Calculated properties

Task: estimate the r²SCAN with HSE06 band edges result for a Li interstitial ($\mathrm{Li_{i}}$) in alpha-Li$_5$AlO$_4$ (optimal growth conditions for forming the defect) (remark: further charges may be stable).
Answer: energy of defect formation with the Fermi level at the gap centre -0.62 eV

Q: What does r²SCAN+rVV10 with HSE06 band edges give for an In substitutional on Cd ($\mathrm{In_{Cd}}$) in CdBeTe$_2$ (space group I$\bar{4}$2d, tetragonal) (optimal growth conditions for forming the defect)?
A: The energy of defect formation with the Fermi level at the gap centre is 0.67 eV.

Task: estimate the r²SCAN with HSE06 band edges result for a Fe substitutional on Li ($\mathrm{Fe_{Li}}$) in Li$_8$N$_2$Se (space group I4$_1$md, tetragonal) (under growth conditions most conducive to the defect, on the 4a site at (0, 0, 0.42)).
Answer: energy of defect formation with the Fermi level at the gap centre 1.03 eV

Task: estimate the r²SCAN with HSE06 band edges result for a Mg vacancy ($\mathrm{V_{Mg}}$) in YMgInS$_4$ (space group Imma, orthorhombic) (optimal growth conditions for forming the defect) (remark: further charges may be stable).
Answer: energy of defect formation with the Fermi level at the gap centre 1.95 eV

Q: What does r²SCAN+rVV10 with HSE06 band edges give for a S vacancy ($\mathrm{V_{S}}$) in MoSeS (space group P$\bar{3}$m1, trigonal) (optimal growth conditions for forming the defect)?
A: The energy of defect formation with the Fermi level at the gap centre is 1.80 eV.

Q: What does r²SCAN with HSE06 band edges give for Ca on the Ge site ($\mathrm{Ca_{Ge}}$) in CaGe$_4$O$_9$ (space group C2, monoclinic) (Wyckoff 4c, x = 0.22, y = 0.29, z = 0.32, in the chemical potential limit that most favors the defect) (remark: further charges may be stable)?
A: The energy of defect formation with the Fermi level at the gap centre is 4.32 eV.

Task: estimate the r²SCAN with HSE06 band edges result for O vacancy in BaLa2In2O7 (space group P42/mnm) (site 8j at 0.31 0.31 0.29, in the growth that favours it most) (remark: further charges may be stable).
Answer: energy of defect formation with the Fermi level at the gap centre 0.72 eV

Q: What does r²SCAN with HSE06 band edges give for Se on the S site ($\mathrm{Se_{S}}$) in CuInSeS (space group Cc, monoclinic) (optimal growth conditions for forming the defect)?
A: The energy of defect formation with the Fermi level at the gap centre is 0.01 eV.